Crystal	Space group	Functional	Ti 3d partial density of states at the Fermi level per eV per Ti atom	Ta 5d partial density of states at the Fermi level per eV per Ta atom	Ni 3d partial density of states at the Fermi level per eV per Ni atom
TiTaNi<sub>6</sub>	P-6m2	r²SCAN	0.49	0.46	0.32